DFT results

* monoclinic LaTi4Se8 [#5]: r2SCAN, at 300 K with vibrations r2SCAN volume at room temperature including vibrational effects 25.34 Å³/atom
* rhombohedral ScNi6Ge4 [#166]: r2SCAN, at 300 K with vibrations r2SCAN volume at room temperature including vibrational effects 12.93 Å³/atom